Fe11Ti(PO4)8 (space group P1) by r²SCAN+U => unit cell volume (Z = 1) 610.0 Å³
Cs2CdHgCl6 (space group Fm-3m) by PET-OMat-S (machine-learned potential) => unit cell volume 1238 Å³, number of formula units Z 4
BaAs3 (space group P21/c) by rev-vdW-DF2 => unit cell volume 471.9 Å³, number of formula units Z 4, volume per atom 29.49 Å³
trigonal Co2Pd (space group P-3m1) by SevenNet-l3i5 (machine-learned potential) => unit cell volume (Z = 1) 37.99 Å³
K2RbYI6 (space group R3) by PBEsol => unit cell volume (hexagonal axes, 30 atoms) 1427 Å³
Ge5OSe4 (space group P-3) by r²SCAN+rVV10 => unit cell volume 1339 Å³, number of formula units Z 6
monoclinic Li3TaSe3S (space group Cm) by r²SCAN => unit cell volume (16 atoms) 388.4 Å³, volume per atom 24.28 Å³
triclinic CuAgHgGeSe3Te (space group P1) by HSE06 => unit cell volume 210.6 Å³, number of atoms in the cell 8